We ran r2SCAN on an IrO$_{4}$Pd(10$\bar{1}$) slab in P2/m and found that its surface energy is 0.95 J/m2.
When conduction-band electrons in Ba$_{2}$BiS$_{5}$Sb in Cmc2$_{1}$ is calculated with HSE06 with spin–orbit coupling, the highest power factor over relaxation time (with a coefficient of at least 100 microvolt per K, 600 K) is 7.8 ×10¹⁰ W/(m K² s).